- Fe2OBr4 (C2/m): r²SCAN+U cell volume V 375.5 Å³, number of formula units Z 2